Computed values

Sr4Sn5Ge2 (P2/m) by r²SCAN → resistivity times mean free path along worst axis 29.4 ×10⁻¹⁶ Ω m²
Sc4NiPt2 (R-3m) by r²SCAN → resistivity times mean free path along worst axis 20.4 ×10⁻¹⁶ Ω m²
Sc2Rh5Sn (Pbam) by r²SCAN → resistivity times mean free path along worst axis 19.2 ×10⁻¹⁶ Ω m²
FeIr6Ga (P4/mmm) by r²SCAN → resistivity times mean free path along worst axis 9.71 ×10⁻¹⁶ Ω m², spin polarisation of current 6 %
LaMn10Si2 (C2) by r²SCAN → resistivity times mean free path along worst axis 45.0 ×10⁻¹⁶ Ω m²
NbMnP (Pnma) by r²SCAN → resistivity times mean free path along worst axis 20.4 ×10⁻¹⁶ Ω m²
Y5In2Ga (Pbam) by r²SCAN → resistivity times mean free path along worst axis 46.7 ×10⁻¹⁶ Ω m²
Ca2Ni2Rh (Immm) by r²SCAN → resistivity times mean free path along worst axis 82.9 ×10⁻¹⁶ Ω m²
Ca2Rh2Sn (Immm) by r²SCAN → resistivity times mean free path along worst axis 22.2 ×10⁻¹⁶ Ω m²
DyNiB4 (I4/mmm) by r²SCAN → resistivity times mean free path along worst axis 23.4 ×10⁻¹⁶ Ω m²
NiCu2Zn9 (P-1) by r²SCAN → resistivity times mean free path along worst axis 9.60 ×10⁻¹⁶ Ω m²
Mg6ZnCrO8 (P4/mmm) by r2SCAN+U → resistivity times mean free path along worst axis 407 ×10⁻¹⁶ Ω m², spin polarisation of current 88 %
CaAuGaAl (C2/m) by r²SCAN → resistivity times mean free path along worst axis 24.1 ×10⁻¹⁶ Ω m²
Ni6Ge2Si (P-62m) by r²SCAN → resistivity times mean free path along worst axis 22.2 ×10⁻¹⁶ Ω m²
Sr2In3 (Cmce) by r²SCAN → resistivity times mean free path along worst axis 48.5 ×10⁻¹⁶ Ω m²
YNi2Cu4 (I4/mmm) by r²SCAN → resistivity times mean free path along worst axis 22.4 ×10⁻¹⁶ Ω m²
Pt2CuZn6 (C2/m) by r²SCAN → resistivity times mean free path along worst axis 13.3 ×10⁻¹⁶ Ω m²
Mg4Pd3Pt (R-3m) by r²SCAN → resistivity times mean free path along worst axis 10.5 ×10⁻¹⁶ Ω m²
EuGa4 (I4/mmm) by r²SCAN → resistivity times mean free path along worst axis 35.3 ×10⁻¹⁶ Ω m², spin polarisation of current -14 %
GdHg3 (P63/mmc) by r²SCAN → resistivity times mean free path along worst axis 16.9 ×10⁻¹⁶ Ω m²
SrCuIn2 (Cmcm) by r²SCAN → resistivity times mean free path along worst axis 20.9 ×10⁻¹⁶ Ω m²
Y6SiAs2Se3 (C2/m) by r²SCAN → resistivity times mean free path along worst axis 25.3 ×10⁻¹⁶ Ω m²
LaSc3Pt2 (Pmc21) by r²SCAN → resistivity times mean free path along worst axis 46.6 ×10⁻¹⁶ Ω m²
Cu2AlTeSe2 (Cmc21) by r²SCAN → resistivity times mean free path along worst axis 44.8 ×10⁻¹⁶ Ω m²
HfPt7Si2 (I4/mmm) by r²SCAN → resistivity times mean free path along worst axis 22.2 ×10⁻¹⁶ Ω m²
La4IrSe2S (P2/m) by r2SCAN+rVV10 → resistivity times mean free path along worst axis 37.3 ×10⁻¹⁶ Ω m²
La6NiIr2 (P21/c) by r²SCAN → resistivity times mean free path along worst axis 32.1 ×10⁻¹⁶ Ω m²
Ni6SnSb (P4/mmm) by r²SCAN → resistivity times mean free path along worst axis 21.4 ×10⁻¹⁶ Ω m²
LaCe2RhPd2Pb3 (Amm2) by r²SCAN → resistivity times mean free path along worst axis 54.5 ×10⁻¹⁶ Ω m²
Pd2ZnSi2 (C2/m) by r²SCAN → resistivity times mean free path along worst axis 17.2 ×10⁻¹⁶ Ω m²
Y2Rh5SnSi2 (P4/mbm) by r²SCAN → resistivity times mean free path along worst axis 31.2 ×10⁻¹⁶ Ω m²
Ti2AgZn (P4/mmm) by r²SCAN → resistivity times mean free path along worst axis 20.4 ×10⁻¹⁶ Ω m²